DFT results

r²SCAN+U predicts that beta-Fe₂O(PO₄) has a volume of the unit cell of 360.0 Å³ and a number of atoms in the cell of 32.
r2SCAN meta-GGA gives Y₁₂Ni₆Te (Im-3, No. 204) a volume of the unit cell of 933.3 Å³ and a number of atoms in the cell of 38.
r2SCAN meta-GGA gives MgPt₇Bi₂P₂ (I4/mmm, No. 139) a volume of the unit cell of 451.9 Å³, a number of atoms in the cell of 24 and a volume per atom of 18.83 Å³.
SevenNet-l3i5+D3(BJ) (machine-learned potential) predicts that LiBGeO₄ (I-4, No. 82) has a volume of the unit cell of 141.4 Å³ and a number of formula units Z of 2.
MACE-MPA-0 (machine-learned potential) gives Au₄OS (P-43m, No. 215) a volume of the unit cell (6 atoms) of 125.2 Å³ and a volume per atom of 20.87 Å³.
r2SCAN meta-GGA gives Sr₃LaP₃ (Cc, No. 9) a volume of the unit cell (28 atoms) of 784.8 Å³ and a volume per atom of 28.03 Å³.
DFT (PBEsol) gives iron monoboride (Pnma, No. 62) a volume of the unit cell of 61.87 Å³ and a number of atoms in the cell of 8.
r²SCAN+rVV10 predicts that Zn4TlAs3 (P4/mmm) has a volume of the unit cell of 168.2 Å³, a number of atoms in the cell of 8 and a volume per atom of 21.02 Å³.
DFT-LDA gives TiCu₆Al (Pmm2, No. 25) a volume of the unit cell of 95.08 Å³ and a number of formula units Z of 1.
r2SCAN meta-GGA gives Mn₄Fe₃Al (R-3m, No. 166) a volume of the unit cell (hexagonal axes) of 305.0 Å³, a number of formula units Z of 3 and a volume per atom of 12.71 Å³.
r2SCAN meta-GGA predicts that EuPtIn4 (Cmcm) has a volume of the unit cell of 574.3 Å³ and a number of formula units Z of 4.
vdW-DF3-opt2 predicts that L12 ZrRh₃ (Pm-3m, No. 221) has a volume of the unit cell of 60.64 Å³, a number of formula units Z of 1 and a volume per atom of 15.16 Å³.
r2SCAN meta-GGA predicts that BaIr₄Si₄ (I4/m, No. 87) has a volume of the unit cell of 317.3 Å³ and a number of atoms in the cell of 18.
HSEsol gives Sn11ReO24 (Pmmm) a volume of the unit cell of 421.9 Å³, a number of atoms in the cell of 36 and a volume per atom of 11.72 Å³.
r2SCAN meta-GGA predicts that TiSnF₆ (R-3, No. 148) has a volume of the unit cell (hexagonal axes) of 378.2 Å³ and a number of formula units Z of 3.
PET-MAD-S 1.6 (machine-learned potential) predicts that ordered Ge₀.₅Si₀.₅C (P3m1, No. 156) has a volume of the unit cell (4 atoms) of 44.57 Å³.
r2SCAN meta-GGA predicts that MnNi₆AlH (F-43m, No. 216) has a volume of the unit cell of 362.9 Å³, a number of formula units Z of 4 and a volume per atom of 10.08 Å³.
DFT (PBE) gives Fe₂Co₃Al (P4/mmm, No. 123) a volume of the unit cell of 69.42 Å³ and a number of formula units Z of 1.
r2SCAN meta-GGA predicts that Pt₅CoAl₆ (Cmmm, No. 65) (remark: doubtful: it relaxed to a cell whose proportions differ from the given one's by over 8%) has a volume of the unit cell (24 atoms) of 337.2 Å³.
DFT (PBEsol) predicts that Sr₂SnTe₃ (P-3m1, No. 164) has a volume of the unit cell of 208.1 Å³ and a number of formula units Z of 1.
HSE06 hybrid DFT gives BaNa₂Y (P4/mmm, No. 123) (remark: doubtful: it relaxed to a cell whose proportions differ from the given one's by over 8%) a volume of the unit cell (Z = 1) of 166.0 Å³.
r2SCAN meta-GGA predicts that Nb₅Cu (P4/mmm, No. 123) has a volume of the unit cell of 101.8 Å³ and a number of atoms in the cell of 6.
PBEsol+D3 gives CaAgLaGa (F-43m) a volume of the unit cell of 393.9 Å³ and a number of atoms in the cell of 16.
r2SCAN meta-GGA gives TlBiO₂ (Pm, No. 6) a volume of the unit cell of 81.76 Å³ and a number of formula units Z of 1.